First-principles data

## Hg5S3SeTe [R3m, No. 160], using the Cd5S3SeTe cell parameters
MACE-MPA-0 (machine-learned potential) results
lowest optical phonon at the zone centre (negative if imaginary): 15.77 cm⁻¹